Simulation summary

r2SCAN+rVV10 run on Nd₂O₂S (0001) covered by Cu (111) finished: smallest cross-interface atomic separation = 2.14 Å, interfacial dipole shift = 1.50 eV
r2SCAN run on RbNi(CN)2Br [I4/mmm] (remark: has imaginary modes) finished: largest imaginary phonon frequency = -18 cm-1, highest phonon frequency ω_max = 2233 cm-1
perturbation theory (r2SCAN) run on wurtzite aluminium arsenide, temperature: 300, bands: hse06, carriers: holes, doping: 19 finished: ε_∞ (AMSET input) = 8.2
r2SCAN run on U₃ZnK₄N₈ [R3̄m] finished: cell volume per atom = 16.3 A^3/atom